Calculated properties

Zn3S2Se in Cmc21
functional: SevenNet-l3i5 (machine-learned potential)
V/N: 21 Å³/atom